Calculated properties

When Ga3AlNAs3 (Pmm2, no. 25) is calculated with GFN1-xTB (tight binding), the unit-cell volume (Z = 1) is 160.2 Å³. We ran PET-OMat-S (machine-learned potential) on Ni3TeO6 (nickel orthotellurate) (R3, no. 146) and found that its unit cell volume (hexagonal axes) is 322.3 Å³ and its number of atoms in the cell is 30.